Fe₆O₇F₅ (C2, no. 5) | r²SCAN+U | electron effective mass m_n* (density of states) 2.5 m_0 | effective conduction band density of states (300 K) 1e+20 per cm³ | energy distance to the next-lowest conduction band with the same spin orientation 1.40 eV | separation between the spin-up and spin-down conduction band minima 1.21 eV | hole mass 1.6 m_0 | hole DOS effective mass 1.8 m_0
C7H9AgF4O4S2 (P-1) | r²SCAN+rVV10 | electron effective mass m_n* (density of states) 9.7 m_0 | effective conduction band density of states (300 K) 7.6e+20 per cm³ | gap to the next-higher conduction band 0.02 eV | hole mass 4.3 m_0 | hole DOS effective mass 4.9 m_0 | 300 K effective density of valence-band states N_V 2.7e+20 per cm³
HgIn2TeS3 (P1) | r²SCAN+rVV10 | electron effective mass m_n* (density of states) 0.16 m_0 | effective conduction band density of states (300 K) 1.6e+18 per cm³ | gap to the next-higher conduction band 1.74 eV | hole mass 0.54 m_0 | hole DOS effective mass 0.95 m_0 | 300 K effective density of valence-band states N_V 2.3e+19 per cm³
Na2TiCl4 (Pbam) | r²SCAN+U | electron effective mass m_n* (density of states) 17 m_0 | effective conduction band density of states (300 K) 1.8e+21 per cm³ | energy distance to the next-lowest conduction band with the same spin orientation 0.00 eV | hole mass 16 m_0 | hole DOS effective mass 8.7 m_0 | 300 K effective density of valence-band states N_V 6.5e+20 per cm³
KNaFeBr4 (P21) | r²SCAN+U+rVV10 | electron effective mass m_n* (density of states) 24 m_0 | effective conduction band density of states (300 K) 2.9e+21 per cm³ | energy distance to the next-lowest conduction band with the same spin orientation 0.00 eV | hole mass 23 m_0 | hole DOS effective mass 16 m_0 | 300 K effective density of valence-band states N_V 1.6e+21 per cm³
KSrAsCl₆ (P312, no. 149) | r²SCAN+rVV10 | electron effective mass m_n* (density of states) 3.0 m_0 | effective conduction band density of states (300 K) 1.3e+20 per cm³ | gap to the next-higher conduction band 0.13 eV | hole mass 4.9 m_0 | hole DOS effective mass 4.4 m_0 | 300 K effective density of valence-band states N_V 2.3e+20 per cm³
K₂CoSnO₄ (I-4, no. 82) | r²SCAN+U | electron effective mass m_n* (density of states) 0.25 m_0 | effective conduction band density of states (300 K) 3.1e+18 per cm³ | energy distance to the next-lowest conduction band with the same spin orientation 4.17 eV | separation between the spin-up and spin-down conduction band minima 0.16 eV | hole mass 5.1 m_0 | hole DOS effective mass 6.8 m_0
HfS (I4₁md, no. 109) | r2SCAN | electron effective mass m_n* (density of states) 1.7 m_0 | effective conduction band density of states (300 K) 5.5e+19 per cm³ | gap to the next-higher conduction band 0.35 eV | hole mass 0.14 m_0 | hole DOS effective mass 0.36 m_0 | 300 K effective density of valence-band states N_V 5.5e+18 per cm³
Ca₂GaSbO₆ (P2₁/c, no. 14) | r2SCAN | electron effective mass m_n* (density of states) 0.46 m_0 | effective conduction band density of states (300 K) 7.9e+18 per cm³ | gap to the next-higher conduction band 2.30 eV | hole mass 2.9 m_0 | hole DOS effective mass 4.6 m_0 | 300 K effective density of valence-band states N_V 2.5e+20 per cm³
MnPaTiO₆ (C2/c, no. 15) | r²SCAN+U | electron effective mass m_n* (density of states) 3.0 m_0 | effective conduction band density of states (300 K) 1.3e+20 per cm³ | energy distance to the next-lowest conduction band with the same spin orientation 0.23 eV | separation between the spin-up and spin-down conduction band minima 1.50 eV | hole mass 2.0 m_0 | hole DOS effective mass 2.8 m_0
In2GaNpCl6 (R3) | r²SCAN+rVV10 | electron effective mass m_n* (density of states) 11 m_0 | effective conduction band density of states (300 K) 8.8e+20 per cm³ | energy distance to the next-lowest conduction band with the same spin orientation 0.08 eV | separation between the spin-up and spin-down conduction band minima 0.30 eV | hole mass 30 m_0 | hole DOS effective mass 9.8 m_0
BaInPbH (P3m1, no. 156) | r²SCAN+rVV10 | electron effective mass m_n* (density of states) 0.049 m_0 | effective conduction band density of states (300 K) 2.7e+17 per cm³ | gap to the next-higher conduction band 1.12 eV | hole mass 0.14 m_0 | hole DOS effective mass 0.30 m_0 | 300 K effective density of valence-band states N_V 4e+18 per cm³
Cs₃K₂TcO₆ (C2/m, no. 12) | r2SCAN | electron effective mass m_n* (density of states) 1.9 m_0 | effective conduction band density of states (300 K) 6.6e+19 per cm³ | gap to the next-higher conduction band 0.18 eV | hole mass 6.0 m_0 | hole DOS effective mass 16 m_0 | 300 K effective density of valence-band states N_V 1.7e+21 per cm³
Zn₂Ti₃O₈ (P6₃mc, no. 186) | r2SCAN | electron effective mass m_n* (density of states) 6.7 m_0 | effective conduction band density of states (300 K) 4.4e+20 per cm³ | gap to the next-higher conduction band 0.00 eV | hole mass 4.7 m_0 | hole DOS effective mass 15 m_0 | 300 K effective density of valence-band states N_V 1.5e+21 per cm³
Ag₂HgSeBr₂ (Cmc2₁, no. 36) | r²SCAN+rVV10 | electron effective mass m_n* (density of states) 0.29 m_0 | effective conduction band density of states (300 K) 3.9e+18 per cm³ | gap to the next-higher conduction band 0.51 eV | hole mass 1.7 m_0 | hole DOS effective mass 3.8 m_0 | 300 K effective density of valence-band states N_V 1.9e+20 per cm³
TlAuUS₃ (Cmcm, no. 63) | r²SCAN+rVV10 | electron effective mass m_n* (density of states) 4.6 m_0 | effective conduction band density of states (300 K) 2.5e+20 per cm³ | energy distance to the next-lowest conduction band with the same spin orientation 0.01 eV | hole mass 6.0 m_0 | hole DOS effective mass 6.0 m_0 | 300 K effective density of valence-band states N_V 3.7e+20 per cm³
K₃NaTl₂Cl₆ (C2/m, no. 12) | r²SCAN+rVV10 | electron effective mass m_n* (density of states) 0.67 m_0 | effective conduction band density of states (300 K) 1.4e+19 per cm³ | gap to the next-higher conduction band 0.99 eV | hole mass 5.2 m_0 | hole DOS effective mass 11 m_0 | 300 K effective density of valence-band states N_V 9.1e+20 per cm³
AgO (P21/c) | r2SCAN | electron effective mass m_n* (density of states) 2.0 m_0 | effective conduction band density of states (300 K) 7e+19 per cm³ | gap to the next-higher conduction band 0.66 eV | hole mass 1.4 m_0 | hole DOS effective mass 3.3 m_0 | 300 K effective density of valence-band states N_V 1.5e+20 per cm³
NaPtNpO6 (P-31c) | r2SCAN | electron effective mass m_n* (density of states) 23 m_0 | effective conduction band density of states (300 K) 2.8e+21 per cm³ | gap to the next-higher conduction band 0.00 eV | hole mass 3.4 m_0 | hole DOS effective mass 8.2 m_0 | 300 K effective density of valence-band states N_V 5.9e+20 per cm³
BaBiO2I (Cmcm) | r2SCAN | electron effective mass m_n* (density of states) 1.0 m_0 | effective conduction band density of states (300 K) 2.6e+19 per cm³ | gap to the next-higher conduction band 0.29 eV | hole mass 2.7 m_0 | hole DOS effective mass 4.7 m_0 | 300 K effective density of valence-band states N_V 2.6e+20 per cm³
GaAtCl (C2/m, no. 12) | r²SCAN+rVV10 | electron effective mass m_n* (density of states) 0.72 m_0 | effective conduction band density of states (300 K) 1.5e+19 per cm³ | gap to the next-higher conduction band 1.06 eV | hole mass 0.92 m_0 | hole DOS effective mass 1.2 m_0 | 300 K effective density of valence-band states N_V 3.4e+19 per cm³
CaTi₂F₁₀ (C2, no. 5) | r2SCAN | electron effective mass m_n* (density of states) 22 m_0 | effective conduction band density of states (300 K) 2.6e+21 per cm³ | gap to the next-higher conduction band 0.06 eV | hole mass 14 m_0 | hole DOS effective mass 11 m_0 | 300 K effective density of valence-band states N_V 8.8e+20 per cm³
In₃AsSe₆ (P-1, no. 2) | r²SCAN+rVV10 | electron effective mass m_n* (density of states) 0.52 m_0 | effective conduction band density of states (300 K) 9.3e+18 per cm³ | gap to the next-higher conduction band 0.01 eV | hole mass 0.71 m_0 | hole DOS effective mass 1.8 m_0 | 300 K effective density of valence-band states N_V 6.1e+19 per cm³
Rb₃K₃Te₂S₄ (P-62m, no. 189) | r²SCAN+rVV10 | electron effective mass m_n* (density of states) 2.7 m_0 | effective conduction band density of states (300 K) 1.1e+20 per cm³ | gap to the next-higher conduction band 0.71 eV | hole mass 1.6 m_0 | hole DOS effective mass 4.0 m_0 | 300 K effective density of valence-band states N_V 2e+20 per cm³